First-principles data

La4Hf3O12 (P-1, triclinic) / HSE06 / conventional cell volume: 280.6 Å³ / number of atoms in the cell: 19
HfWO4 (P2_1, monoclinic) / PET-OMat-S (machine-learned potential) / volume of the conventional unit cell: 139.9 Å³ / number of formula units Z: 2